DFT results

| formula | space group | theory | heat of formation [eV per atom] |
|---|---|---|---|
| Cd(BF4)2 | C2/c, No. 15 | DFT-r2SCAN | -2.92 |